DFT results

At the r2SCAN level, hexagonal CGd5Ge3 (space group P63/mcm) shows a mean atomic volume of 23.3 Å³ per atom.
According to r2SCAN, orthorhombic Ce3Sn7 (space group Cmmm) has a shortest Sn–Sn distance of 3.01 Å and a Ce–Sn nearest-neighbor distance of 3.25 Å.
At the r2SCANh level, orthorhombic As2B3Sb (space group Imm2) (+2.4% biaxial strain in the (010) plane) shows a calculated electronic band gap of 1.57 eV.
According to r2SCAN+rVV10, trigonal cesium tellurite (Cs2TeO3) (space group P321) has a Vzz at the Te nucleus of -37.5 ×10²¹ V/m², a quadrupole asymmetry parameter for tellurium of 0.00, a Vzz at the O nucleus of 10.5 ×10²¹ V/m², a quadrupole asymmetry parameter for oxygen of 0.13, an unsigned quadrupole coupling constant (QCC) of O of 6.49 MHz and a max. NQR freq. (O) of 1.94 MHz.
According to r2SCAN, orthorhombic Fe3IrRh4 (space group Pmma) has a maximum spin moment within an atomic sphere of 3.32 μB and a ΔE (lowest non-altermagnetic order minus lowest altermagnetic order) of -38 meV per magnetic atom.
According to r2SCAN, Pb substituting for Ag (Pb_Ag) in rhombohedral silver indium selenide (AgInSe2) (space group R-3m) (1 in 7) has a substitutional energy of -0.83 eV.
According to r2SCAN, orthorhombic Au2PdPt4 (space group Cmmm) has a density of 18.9 g/cm³.
According to r2SCAN, monoclinic As4HfMo (space group Cm) has an average Bader charge of Hf of 1.67 e, an average Bader charge of Mo of 0.81 e and an average Bader charge of As of -0.62 e.
At the HSE06 level, orthorhombic BC4Ga3K4 (space group Imm2) shows an enthalpy of formation of 0.52 eV per atom.
At the r2SCAN+rVV10 level, tetragonal AuBi2La (space group P4/nmm) shows a CIELAB lightness L* of 82, an a* value of 0.00, a CIELAB b* of 2 and a C* value in CIELAB color space of 2.
At the r2SCAN level, trigonal GaInO6Te (space group P-31c) shows a shear modulus G of 83.6 GPa, a Young modulus of 217 GPa, a transverse contraction ratio of 0.29, a density of 6.59 g/cm³, a bulk modulus of 171 GPa and a universal anisotropic index of 0.17.
According to r2SCAN, Sr2IrGe2 (space group C2/m) has a free-carrier plasma energy without interband screening of 2.82 eV, a minimum unscreened plasma energy over polarizations of 1.70 eV, an energy of the lowest-lying plasmon of 12.94 eV, a percentage of solar radiation absorbed by an opaque slab of 52 %, a fraction of daylight transmitted by a 10-nm-thick film of 36 % and a width of the hyperbolic region of 0.00 eV.
According to HSE06, a neutral Te-on-Sb antisite in a sheet of SnBiSbTe4 (28-atom cell, from the pure elements) (remark: doubtful: it includes the strain energy of another functional's geometry) has an E_f of 1.15 eV.
According to r2SCAN, monoclinic Au4Bi3Ga2 (space group C2/m) has a ρλ along the worst axis of 15.2 ×10⁻¹⁶ Ω m².
According to r2SCAN, orthorhombic Ca3P2Pt (space group Pnma) has an electron effective mass of 0.79 mₑ.
At the r2SCAN level, TiPd3Al2 (space group P4/mmm) shows a mean atomic volume of 14.7 Å³ per atom.
According to r2SCAN+rVV10, monoclinic CF2OS (space group P21/c) has an electron effective mass of 3.13 mₑ.
At the r2SCAN level, delta1-molybdenum mononitride shows a single-crystal elastic constant C11 of 639 GPa, a single-crystal elastic constant C12 of 186 GPa, a single-crystal elastic constant C13 of 238 GPa, a single-crystal elastic constant C33 of 758 GPa and a single-crystal elastic constant C44 of 127 GPa.
According to r2SCAN, Sc5Ga (space group Cmmm) has a net spin moment of 0.00 Bohr magnetons per atom.
At the r2SCAN level, cubic Au7V (space group Fm-3m) shows a lowest zone-center optical phonon frequency (negative if imaginary) of 51.67 cm⁻¹.
According to r2SCAN+U, triclinic Na3O12S3V (space group P-1) has a single-crystal elastic constant C45 of -2.2 GPa, a single-crystal elastic constant C46 of 0.1 GPa and a single-crystal elastic constant C56 of -0.5 GPa.
At the r2SCAN level, rhombohedral Hf2Ir3Mg2 (space group R-3m) shows a Hf-5d N(EF) per eV per Hf atom of 0.69 and an Ir-5d N(EF) per eV per Ir atom of 0.28.
At the SCAN+rVV10 level, rhombohedral Al2NP (space group R3m) (-1.2% biaxial strain in the (0001) plane) shows a strain energy per atom of 3.707 meV per atom and a mean in-plane stress (negative in compression) of -3.289 GPa.
According to r2SCAN+rVV10, monoclinic C7H7ClCoN2O4 (space group C2/c) has a calculated monolayer bandgap Eg of 1.64 eV.
At the r2SCAN level, a (001) slab of L10 platinum manganese (top layer half a layer of Mn, then Pt) shows an average surface stress (fxx + fyy)/2 (positive in tension) of 0.6 N/m.
According to HSE06+D3, trigonal Pt2S3Se3Ti (space group P3m1) (+1.6% biaxial strain in the (0001) plane) has an εzz (z normal to the (0001) plane) of -2.223 %.
At the r2SCAN+rVV10 level, spinel CdS4Y2 (space group Fd-3m) (at 300 K) shows a phonon frequency at which cumulative κ_lat reaches 50% of the total of 31 cm⁻¹ and a phonon frequency at which cumulative κ_lat reaches 90% of the total of 112 cm⁻¹.
At the r2SCAN level, hexagonal Ge2In3La3Pt (space group P-62m) shows a density of states at the Fermi level of 0.46 per eV per atom.
According to r2SCAN, Ag5S2F (space group Cm) has a single-crystal elastic constant C46 of -2.7 GPa.
At the r2SCAN level, tetragonal AgGa2Mg2 (space group P4/mbm) shows a density of states at the Fermi level of 0.30 per eV per atom.
At the r2SCAN+SOC level, orthorhombic BaSn3Te4 (space group Cmmm) (remark: The undoped crystal's own electrons and holes change the coefficient by 10 μV/K or more up to 10¹⁸ per cm³ at 600 K and up to 10¹⁹ at 900 K, and the second set's often at heavier doping and lower temperature too. Those values, of which some even have their sign reversed, hang on the gap, and on giving electrons and holes the same relaxation time. r2SCAN usually makes a gap too narrow. HSE06 gives these bands a gap of 0.41 eV) shows an intrinsic Seebeck coefficient along the c axis at 300 K of 265 μV/K, an intrinsic Seebeck coefficient along the c axis at 600 K of 136 μV/K and an intrinsic Seebeck coefficient along the c axis at 900 K of 28 μV/K.
At the r2SCAN+rVV10 level, monoclinic GeLa6Sn2Te3 (space group C2/m) shows a 5p-projected electron count per Sn site in the occupied bands of 3.0, an EF-referenced center of mass of the occupied Sn 5p partial DOS of -0.83 eV, a 4s-projected electron count per Ge site in the occupied bands of 1.4, an EF-referenced center of mass of the occupied Ge 4s partial DOS of -7.18 eV, a 4p-projected electron count per Ge site in the occupied bands of 3.1 and an EF-referenced center of mass of the occupied Ge 4p partial DOS of -0.90 eV.